[r²SCAN+rVV10] rubidium neptunium sulfide RbNpS₂ in P6₃/mmc: effective density of states for holes at T = 300 K = 7.6e+19 cm⁻³, spacing between the uppermost valence band and the next one of like spin = 0.00 eV, absolute energy difference between the majority- and minority-spin VBMs = 2.36 eV